DFT results

Crystal & Symmetry & Case & Method & Formation energy [eV per atom] \\
\hline
Li5CuO4 & P2/c & no spin & DFT-r2SCAN & -1.71 \\